We ran PET-MAD-S 1.6 (machine-learned potential) on orthorhombic MgHg$_2$S$_3$ [Imm2] and found that its volume of the conventional unit cell (Z = 2) is 299.3 Å³ and its volume per atom is 24.94 Å³.